Q: What does PBEsol with spin–orbit coupling give for Hf6Al2N [Fm-3m]?
A: The resistivity at 300 K is 210.0 μΩ cm.